DFT results

## Ba₃YWAs₅ (space group P2₁/c)
r²SCAN results
ρ: 5.42 g/cm3
formation energy with respect to competing phases: 114 meV/atom
atomisation energy per atom: 4.35 eV/atom

## InAl₃As₄ (space group P4̄3m), C_As defect
r2SCAN with HSE06 band edges results
acceptor level (-1/0) above E_v: 0.09 eV
acceptor level (-1/0) below E_c: 2.09 eV

## Au₃SnP₇ (space group P2₁/m), V_Sn defect
r2SCAN with HSE06 band edges results
remark: further charges may be stable
transition level (-4/-3) above E_v: 0.39 eV
transition level (-4/-3) below E_c: 0.08 eV

## Sr₂NiGe₃ (space group Fmmm)
r²SCAN results
reflectivity (450 nm): 41 %
reflectivity (550 nm): 40 %
reflectivity (633 nm): 40 %
reflectivity (650 nm): 40 %